r2SCAN gives Pd$_3$SmS$_4$ [Pm$\bar{3}$n] an unscreened plasma energy of the conduction electrons of 2.50 eV, a lowest bulk plasmon energy of 19.24 eV, a fraction of incident sunlight absorbed by an opaque specimen of 62 %, a T$_{vis}$ of a 10 nm film of 36 % and a mean imaginary part of the interband dielectric function from 800 to 2500 nm of 7.5.
r2SCAN predicts that Eu$_2$H$_2$BrCl [P4mm] has a fully spin-polarised energy range at the top of the valence band of 3.22 eV and an opposite-spin conduction band edge above the CBM of 0.48 eV.
PET-OMat-S (machine-learned potential) predicts that GaY$_3$Se$_4$S$_2$ [P1] (+3.6% biaxial strain in the (001) plane) has an atomic volume of 26.3 Å³ per atom.
HSE06 predicts that Cs$_2$SHI [P2$_1$/m] has a computed minimum direct band gap of 4.54 eV, a computed band gap with SOC of 4.48 eV and a computed direct gap E$_g$,dir with spin-orbit coupling included of 4.48 eV.
r2SCAN gives the interface between AlMo and a-ZrO$_2$ (remark: a learned potential made the glass) a vacuum WF of the gate electrode with the dielectric removed of 4.164 eV and a work per unit area to separate the interface without relaxation of 2.468 J m-2.
r2SCAN+rVV10 with HSE06 band edges gives cubic LiBr (100) on top of defect chalcopyrite ZnAl$_2$Se$_4$ (100) a valence band discontinuity ΔE$_v$ (positive if higher in LiBr) of 0.422 eV and a conduction band discontinuity ΔE$_c$ (positive if higher in LiBr) of 3.33 eV.
r2SCAN+rVV10 gives KDyS2 [R-3m] a principal EFG component V$_{zz}$ at the K site of -1.88 ×10²¹ V/m², a η$_Q$(K) of 0.00, a size of the K NMR quadrupolar coupling C$_Q$ of 2.74 MHz, a highest pure quadrupole resonance frequency of potassium of 1.37 MHz, a principal EFG component V$_{zz}$ at the S site of -0.048 ×10²¹ V/m² and a η$_Q$(S) of 0.00.
r2SCAN+rVV10 predicts that Ca2LaInN [P4/mmm] has a R(450 nm) of 39 %, a R(550 nm) of 37 %, a R(633 nm) of 35 % and a R(650 nm) of 35 %.
r2SCAN predicts that Sc$_4$C$_3$ [I$\bar{4}$3d] has a G of 71 GPa and a Young's modulus of elasticity of 177 GPa.
r2SCAN gives the (103) NiCoYSi$_2$ surface [I$\bar{4}$m2] (Ni-terminated, with Si beneath) a workfunction of 4.19 eV.
r2SCAN gives the (110) BeZnS$_2$ surface [Pna2$_1$] (BeS-terminated, with BeS beneath and, on the other side, S-terminated, with Be beneath) a mean surface energy γ of 0.55 J m-2, a lowest empty surface level below the bottom of the conduction band of 0.14 eV and a tensile surface stress averaged over both faces and all in-plane directions of 0.2 N/m.
r2SCAN gives L12 PtNi3 [Pm-3m] a computed band gap E$_g$ of 0.00 eV.
r2SCAN gives Au$_2$MgSr [R$\bar{3}$m] a G of 23.4 GPa, a Young's modulus of elasticity of 61.0 GPa, a Poisson's ratio of 0.30, a mass per unit volume of 8.47 g/cm³, a bulk modulus under hydrostatic loading of 49.1 GPa and an elastic anisotropy index Aᵁ of 0.28.
r2SCAN predicts that AlGaZn$_2$Ca [I$\bar{4}$m2] has a computed band gap E$_g$ of 0.00 eV.
r2SCAN with HSE06 band edges gives a hydrogen interstitial (H$_{i}$) in ordered Mg$_{0.5}$Zn$_{0.5}$O [R$\bar{3}$m] (in the growth that favours it most) (remark: further charges may be stable) an energy of defect formation with the Fermi level at the gap centre of 1.36 eV.
PBEsol predicts that ordered Ba$_{3.5}$Ca$_{0.5}$Cd [P1] has a N(E) within ~0.4 eV of E$_F$ of 1.261 states/eV per atom, a G$_{VRH}$ of 8.44 GPa, a VRH Young's modulus of 20.74 GPa, a highest phonon frequency at q = 0 for the cell used in the calculation of 124.6 cm-1, an enthalpy of mixing ΔH$_{mix}$ from the I4/m end members Ca$_4$Cd and Ba$_4$Cd of 6.527 meV/atom and a Poisson's ratio (Hill) of 0.228.